First-principles data

Within r2SCAN, Y<sub>2</sub>ScPt<sub>3</sub> (Immm, orthorhombic) is found to have a net magnetic moment μ of 0.00 μB/atom.
Within r2SCAN, CrRuO4 (I41md) is found to have a largest local moment of 2.08 Bohr magnetons, a saturation magnetization of 0.00 T and a magnitude of the spin polarization at the Fermi level of 100 %.
Within r2SCAN, RbBiF<sub>4</sub> (R-3m, rhombohedral) is found to have a formation energy of -2.74 eV atom⁻¹.
Within r2SCAN, Ba<sub>2</sub>NiSi (Pmmn, orthorhombic) is found to have a formation energy of -0.33 eV atom⁻¹.
Within r2SCAN, CsTaTe3 (P63/mmc) is found to have a formation energy of -0.75 eV atom⁻¹.
Within r2SCAN, CsLuS<sub>2</sub> (P6<sub>3</sub>/mmc, hexagonal) (remark: without LO-TO splitting) is found to have a highest phonon wavenumber at q = 0 (without LO–TO splitting) of 289 1/cm.
Within PBEsol, B2 RhAl (Pm-3m, cubic) is found to have a theoretical density of 8.215 g/cm³, a mean nearest-neighbour (NN) spacing of 2.574 Å, a cell length a of 2.972 Å and an average nearest-neighbor distance around Rh (CN = 8) of 2.574 Å. Measurements on RhAl (Pm-3m) find a density of 8.1 g/cm³ (X-ray) and a = 2.981 Å (B2).
Within PET-OMat-S (machine-learned potential), ordered Sc<sub>0.5</sub>In<sub>0.5</sub>N (P4/mmm, tetragonal) is found to have a G<sub>Hill</sub> of 111.2 GPa, a VRH-averaged elastic modulus E of 275.9 GPa, a C<sub>11</sub> of 356.8 GPa, a C<sub>12</sub> of 66.42 GPa, a C<sub>13</sub> of 119.5 GPa and a C<sub>33</sub> of 271.6 GPa.